Computed values

Calculations on a sheet of Zn2PI (R3m) (2 layers) with SevenNet-0+D3(BJ) (machine-learned potential) yield a cleavage energy of 0.30 J/m2.
Calculations on an ultrathin sheet of rhombohedral GaInSe2 (R3m) (4L) with PBE+D3(BJ) yield a cleavage energy of 0.31 J/m2.